First-principles data

MS-B86bl gives Y<sub>3</sub>PSb<sub>2</sub> (space group I4/mmm) (remark: doubtful: it includes the strain energy of another functional's geometry) a formation energy from the elements of -1.33 eV per atom.
r2SCAN+U gives Sr<sub>3</sub>Fe<sub>2</sub>O<sub>5</sub>Cl<sub>2</sub> (space group I4/mmm) an in-plane (ab) electron effective mass of 20 m0.
self-consistent phonons (a learned potential corrected by r2SCAN+rVV10, on DFT's structure as the potential relaxed it when warm) predicts that AuBr<sub>2</sub> (space group P-1) (temperature: 300) has an onset temperature of phonon stability (SCPH, ML potential corrected to r²SCAN) of 0.0 K and an anharmonicity measure σ^A at 300 K without zero-point motion (SCPH, r2SCAN-corrected potential) of 0.30.
r²SCAN predicts that the (110) surface plane of ScNb<sub>2</sub>Tc<sub>2</sub> (space group I4/mmm) has a vacuum work function of 4.38 eV.